Calculated properties

La₀.₅Bi₀.₅ScO₃/AgNbO₃ interface grown on GdScO₃(001); a dielectric-dependent hybrid+SOC; valence band offset ΔE_v (positive if lower in the second layer) 0.065 eV; theoretical energy gap of the first layer 3.787 eV; theoretical energy gap of the second layer 2.268 eV